DFT results

Formula & Space group & Method & Remark & Result \\
\hline
ScBi3As4 & P3m1, #156 & r2SCAN+rVV10 & - & magnetic moment per formula unit 0.00 μB \\
Nb2FeSi2 & P4/mbm, #127 & r²SCAN & - & net moment per formula unit 0.00 μB \\
HfTiCCl2 & P21/m, #11 & PBEsol & - & total spin moment per formula unit 0.00 μB \\
L10 PdCd & - & r²SCAN & - & net magnetic moment per formula unit 0.00 μB \\
Hf4B4Bi3 & P-3m1, #164 & r2SCAN+rVV10 & - & net moment per formula unit 0.00 μB \\
WMn2P12 & C2/c & r²SCAN & - & net magnetic moment 0.00 μB/formula unit \\
Zr5Ti3Mo2Cu2 & P4mm, #99 & r²SCAN & the magnetic order is undecided & magnetic moment per formula unit 0.98 μB \\
W2Se7 & P3m1, #156 & r2SCAN+rVV10 & - & net magnetic moment per formula unit 0.00 μB \\
MnFe2S4 & R3m & r2SCAN+rVV10 & - & magnetic moment 4.54 μB per formula unit \\
Sr2Pb2EuCu3O8 & P4/mmm, #123 & r²SCAN & - & total magnetic moment per formula unit 0.00 μB \\
Co2Te2ClBr & Pmm2, #25 & HSE06 & - & total magnetic moment per formula unit 0.27 μB \\
Na2Ti8CrO19 & C2/m, #12 & r²SCAN & another spin order may be lower & net magnetic moment 2.01 μB/formula unit \\
IrIn2 & Fddd & r²SCAN & - & magnetic moment 0.00 μB/formula unit \\
Co2Pd & P-62m, #189 & HSE06 & doubtful: the cells may be in different spin or electronic states, so their differences needn't come from the stated change; another spin order may be lower & magnetic moment per formula unit 4.23 μB \\
NaBH3 & C2/m, #12 & PBE0 & - & total spin moment 0.00 μB per formula unit \\
CdZn(OH)4 & Pc, #7 & r2SCAN+D4 & - & magnetic moment per formula unit 0.00 μB \\
Ba4CeMn3O12 & R-3m, #166 & r2SCAN+U & - & magnetic moment per formula unit 0.00 μB \\
LaIn3 & Pm-3m, #221 & r2SCAN+rVV10 & - & total spin moment 0.00 μB per formula unit \\
Mg2Al2Te2S3 & P-3m1, #164 & r2SCAN+rVV10 & - & total spin moment 0.00 μB/formula unit \\
LiHoCdP2 & P3m1, #156 & r²SCAN & 4f moments left out & total magnetic moment per formula unit 0.00 μB \\
Mg2MnGa3 & Cmcm, #63 & PBE & - & magnetic moment per formula unit 0.00 μB \\
Rb3MgH5 & Immm, #71 & r²SCAN & - & magnetic moment per formula unit 0.00 μB \\
CoMn & Pm-3m, #221 & r²SCAN & - & total magnetic moment 4.05 μB/formula unit \\
Co2Cu2Al & I4/mmm & PBEsol & another spin order may be lower & total magnetic moment 1.31 μB per formula unit \\